Simulation summary

[r2SCAN] PrEr3S6 (space group P21/m): gravimetric heat capacity at constant volume (298 K) = 0.276 J g⁻¹ K⁻¹
[r²SCAN with HSE06 band edges] film of CaSi on β-Ga2O3(100) (remark: this method failed its lab check): barrier height Φ_Bn = -0.02 eV, barrier height Φ_Bp = 4.21 eV
[MACE-MPA-0 (machine-learned potential)] TlMgBiI6 (space group #149): heat of formation = -0.87 eV per atom
[r²SCAN+rVV10] Fr3Cu2Br7 (space group I4/mmm): width of the hyperbolic frequency range = 0.22 eV, average imaginary part of the interband relative permittivity (800–2500 nm) = 5.2
[HSE06 + spin-orbit coupling] AgSb(PO4)2 (space group P-3), electrons: maximum PF/τ at 300 K = 3.0 ×10¹⁰ W/(m K² s), maximum PF/τ at 600 K = 8.1 ×10¹⁰ W/(m K² s), maximum PF/τ at 900 K = 14 ×10¹⁰ W/(m K² s)
[r2SCAN] Ba2Ta2O7 (space group #74), strained +2.4% in shear between [001] and [010]: E(ε) − E(0) = 2.679 meV/atom, τ = 2.412 GPa
[r²SCAN+SOC] In4Al2NSbAs4 (space group Pm), +1.5% uniaxial strain along [100]: E(ε) − E(0) = 1.376 meV/atom, uniaxial stress σ (positive in tension) = 1.198 GPa
[r2SCAN] CdHfO3 (space group R-3), +0.8% biaxial strain in the (10-10) plane: E(ε) − E(0) = 1.116 meV/atom, average in-plane stress (tensile positive) = 1.690 GPa
[derived from HSE06, and from the study of self-trapping (r²SCAN, with the carrier's self-interaction removed), with any spin-orbit correction] Cs2CuAlCl2F4 (space group #11): calculated conduction band minimum relative to the small hole polaron level, with any spin-orbit correction to E_g = 1.28 eV
[r2SCAN] La2NiGaSi2 (space group Imm2): C11 = 140 GPa, C12 = 60.9 GPa, C13 = 56.7 GPa, C22 = 155 GPa, C23 = 47.0 GPa, C33 = 181 GPa
[r²SCAN+U+rVV10 shifted to the HSE06 gap] CoC2O4·4H2O (space group #2): index of refraction at 589 nm along a principal axis tilted 38° from a = 1.48, index of refraction at 589 nm along a principal axis tilted 59° from a = 1.56, refractive index n for 589 nm light polarised at 29° to the c axis = 1.74
[r2SCAN] Mg2Pd3Pt4 (space group #12): magnesium electric field gradient (V_zz) = -0.44 ×10²¹ V/m², Mg-site field-gradient asymmetry parameter = 0.24, magnitude of the Mg quadrupole coupling constant = 2.10 MHz, highest nuclear quadrupole resonance frequency of magnesium = 0.623 MHz
[r2SCAN] Ba2CaMnN4 (space group Pbca): C11 = 128 GPa, C12 = 35.5 GPa, C13 = 36.4 GPa, C22 = 122 GPa, C23 = 46.1 GPa, C33 = 140 GPa
[HSE06] C14H13PS (space group #4): calculated E_g^dir = 4.21 eV, calculated band gap including spin-orbit coupling = 4.20 eV
[r²SCAN+rVV10] KFe4HC13O13 (space group #9): C46 = 1.1 GPa
[PBEsol] RuCu11 (space group #12): elastic Debye temperature θ_D = 367.2 K
[r2SCAN] NiPtSn2 (space group #164): ρ = 10.95 g/cm³, formation energy ΔE_cp relative to the most competing phases = -24 meV/atom, cohesive energy of the solid = 4.65 eV per atom, D(E_F) = 0.41 per eV per atom
[r2SCAN] Pd3Al (space group #127): shear modulus of elasticity = 62.7 GPa, Young modulus = 168 GPa, negative ratio of transverse to axial strain = 0.34, ρ = 9.86 g/cm³, bulk modulus B = 174 GPa, Ranganathan–Ostoja-Starzewski anisotropy index = 0.49
[r2SCAN] Hf2Pd3Au (space group #99), nonmagnetic calculation: ρ = 14.07 g/cm³, cohesive energy of the solid = 5.57 eV per atom, D(E_F) = 0.287 per eV per atom
[r2SCAN] Tl2SnF6 (space group #164), 119Sn Mössbauer spectrum: Sn IS vs. CaSnO3 or SnO2 = -0.22 mm/s, ΔE_Q(Sn) = -0.22 mm/s, tin electric field gradient (V_zz) = 2.62 ×10²¹ V/m², Sn-site field-gradient asymmetry parameter = 0.00
[r2SCAN] copper indium sulfide (space group #160): product of resistivity and electron mean free path along the least favourable axis = 525 ×10⁻¹⁶ Ω m²
[LDA (VWN)] ZrTaNb (space group #156): calculated E_g = 0.00 eV
[r2SCAN] ZnSe1−xSx (x = 0.509) (space group #216), random mixed crystal: enthalpy of mixing = 8.0 meV/atom, regular-solution interaction parameter = 0.064 eV per shared site, ρ = 4.75 g/cm³, departure of the cell volume from Vegard's law (positive if larger) = -0.1 %
[r²SCAN+rVV10] rock-salt neptunium monoselenide: cohesive energy of the solid = 5.51 eV per atom, ρ = 10.31 g/cm³, formation energy E_f calculated with spin–orbit coupling (SOC) = -1.601 eV per atom